Simulation summary

rhombohedral Cr1 S3 V1 [R-3] | DFT-r2SCAN | calculated min. direct gap 0.56 eV
triclinic Br1 Cl6 K2 U1 [P1] | DFT-HSE06 | calculated min. direct gap 1.88 eV
triclinic Cu(NO3)2·6H2O [P-1] | DFT-HSE06 | calculated min. direct gap 4.53 eV
hexagonal Be1 Na1 Sb1 [P63/mmc] | DFT-HSE06 | calculated min. direct gap 2.13 eV | calculated E_g^SOC 1.27 eV | calculated minimum direct band gap with spin-orbit coupling 2.03 eV
tetragonal O6 Pb2 Zr1 [P42/mnm] | DFT-HSE06 | calculated min. direct gap 2.24 eV
orthorhombic As1 Ca1 Mg1 P1 Sr1 [Cmc21] | DFT-HSE06 | calculated min. direct gap 1.92 eV | calculated E_g^SOC 1.58 eV
monoclinic Fe1 Fr1 Se2 [C2/c] | DFT-HSE06 | calculated min. direct gap 2.45 eV | calculated E_g^SOC 2.15 eV
monoclinic Cu2 Mg1 S3 Se1 Si1 [Cm] | DFT-HSE06 | calculated min. direct gap 2.68 eV | calculated E_g^SOC 2.67 eV | mass density 3.74 g/cm^3 | energy above the lowest-energy combination of other phases 7 meV atom⁻¹
tetragonal Au1 Cl6 Cu1 Tl2 [I4/mmm] | r2SCAN+rVV10 | calculated min. direct gap 0.17 eV | calculated E_g^SOC 0.09 eV
monoclinic Ge1 P7 [P21/c] | DFT-HSE06 | calculated min. direct gap 1.47 eV | calculated E_g^SOC 1.12 eV
hexagonal YGaO3 [P63cm] | r2SCANh | calculated min. direct gap 4.58 eV | calculated E_g^SOC 4.58 eV | mass density 5.62 g/cm^3 | energy above the lowest-energy combination of other phases 41 meV atom⁻¹
Pb2HfS4 [Pbam] | DFT-HSE06 | calculated min. direct gap 1.86 eV | calculated E_g^SOC 1.54 eV | calculated minimum direct band gap with spin-orbit coupling 1.54 eV